Q: What does PBEsol, harmonic give for rock-salt SnAs (Fm-3m)?
A: The phonon entropy at 298 K calculated with the PBEsol functional is 84.6 J/(mol K), the PBEsol frequency of the softest cell-doubling mode (negative values denote imaginary modes) is 43 cm⁻¹, the GGA-PBEsol frequency of the top Gamma-point phonon excluding the LO shift is 97 cm⁻¹, the PBEsol mean phonon frequency ⟨ω⟩ is 111 cm⁻¹, the phonon zero-point energy (ZPE) with the PBEsol functional is 20.6 meV/atom and the ω$_{upper}$/ω$_{lower}$ for the first phonon band gap (PBEsol, 1 if none) is 1.

Q: What does PBEsol, harmonic give for HoZrN2 (R-3m)?
A: The phonon entropy at 298 K calculated with the PBEsol functional is 82.8 J/(mol K), the PBEsol frequency of the softest cell-doubling mode (negative values denote imaginary modes) is 98 cm⁻¹, the GGA-PBEsol frequency of the top Gamma-point phonon excluding the LO shift is 552 cm⁻¹, the PBEsol mean phonon frequency ⟨ω⟩ is 317 cm⁻¹, the phonon zero-point energy (ZPE) with the PBEsol functional is 58.9 meV/atom and the ω$_{upper}$/ω$_{lower}$ for the first phonon band gap (PBEsol, 1 if none) is 1.56.

Task: estimate the PBEsol, harmonic result for NiZr2N2 (I4/mmm).
Answer: phonon entropy at 298 K calculated with the PBEsol functional 102.0 J/(mol K), PBEsol frequency of the softest cell-doubling mode (negative values denote imaginary modes) 90 cm⁻¹, GGA-PBEsol frequency of the top Gamma-point phonon excluding the LO shift 631 cm⁻¹, PBEsol mean phonon frequency ⟨ω⟩ 333 cm⁻¹, phonon zero-point energy (ZPE) with the PBEsol functional 61.9 meV/atom and ω$_{upper}$/ω$_{lower}$ for the first phonon band gap (PBEsol, 1 if none) 1.51

Task: estimate the PBEsol, harmonic result for BaHo$_{2}$NiO$_{5}$ (#71).
Answer: phonon entropy at 298 K calculated with the PBEsol functional 228.6 J/(mol K), PBEsol frequency of the softest cell-doubling mode (negative values denote imaginary modes) 39 cm⁻¹, GGA-PBEsol frequency of the top Gamma-point phonon excluding the LO shift 769 cm⁻¹, PBEsol mean phonon frequency ⟨ω⟩ 273 cm⁻¹, phonon zero-point energy (ZPE) with the PBEsol functional 50.8 meV/atom and ω$_{upper}$/ω$_{lower}$ for the first phonon band gap (PBEsol, 1 if none) 1.21

Q: What does PBEsol, harmonic give for TlSmS2 (R-3m)?
A: The phonon entropy at 298 K calculated with the PBEsol functional is 164.8 J/(mol K), the PBEsol frequency of the softest cell-doubling mode (negative values denote imaginary modes) is 32 cm⁻¹, the GGA-PBEsol frequency of the top Gamma-point phonon excluding the LO shift is 259 cm⁻¹, the PBEsol mean phonon frequency ⟨ω⟩ is 139 cm⁻¹, the phonon zero-point energy (ZPE) with the PBEsol functional is 25.8 meV/atom and the ω$_{upper}$/ω$_{lower}$ for the first phonon band gap (PBEsol, 1 if none) is 1.21.

Q: What does PBEsol, harmonic give for tetragonal PrAu2Si2 (#139)?
A: The phonon entropy at 298 K calculated with the PBEsol functional is 186.0 J/(mol K), the PBEsol frequency of the softest cell-doubling mode (negative values denote imaginary modes) is 53 cm⁻¹, the GGA-PBEsol frequency of the top Gamma-point phonon excluding the LO shift is 433 cm⁻¹, the PBEsol mean phonon frequency ⟨ω⟩ is 165 cm⁻¹, the phonon zero-point energy (ZPE) with the PBEsol functional is 30.8 meV/atom and the ω$_{upper}$/ω$_{lower}$ for the first phonon band gap (PBEsol, 1 if none) is 1.66.

Task: estimate the PBEsol, harmonic result for MgNiTi2O6 (R3).
Answer: phonon entropy at 298 K calculated with the PBEsol functional 162 J/(mol K), PBEsol frequency of the softest cell-doubling mode (negative values denote imaginary modes) 125 cm⁻¹, GGA-PBEsol frequency of the top Gamma-point phonon excluding the LO shift 680 cm⁻¹, PBEsol mean phonon frequency ⟨ω⟩ 379 cm⁻¹, phonon zero-point energy (ZPE) with the PBEsol functional 70.5 meV/atom and ω$_{upper}$/ω$_{lower}$ for the first phonon band gap (PBEsol, 1 if none) 1

Q: What does PBEsol, harmonic give for CsErZnTe$_{3}$ (#63)?
A: The phonon entropy at 298 K calculated with the PBEsol functional is 291.6 J/(mol K), the PBEsol frequency of the softest cell-doubling mode (negative values denote imaginary modes) is 11 cm⁻¹, the GGA-PBEsol frequency of the top Gamma-point phonon excluding the LO shift is 187 cm⁻¹, the PBEsol mean phonon frequency ⟨ω⟩ is 93 cm⁻¹, the phonon zero-point energy (ZPE) with the PBEsol functional is 17.3 meV/atom and the ω$_{upper}$/ω$_{lower}$ for the first phonon band gap (PBEsol, 1 if none) is 1.